Crystal & Space group & Method & Remark & Result \\
\hline
orthorhombic Sc3CuZn2CdSi2 & Amm2 & DFT (r2SCAN) & - & conventional cell volume 306.4 Å³; number of formula units Z 2; volume per atom 17.02 Å³ \\
post-perovskite calcium iridate & - & DFT-PBEsol & doubtful & conventional cell volume (Z = 4) 222.8 Å³; volume per atom 11.14 Å³ \\
orthorhombic LaLuZr2O7 & Imma & SevenNet-l3i5 (machine-learned potential) & - & conventional cell volume 610.7 Å³; number of atoms in the cell 44 \\
monoclinic VB2F8 & C2/m & rVV10 & - & conventional cell volume 267.7 Å³; number of formula units Z 2 \\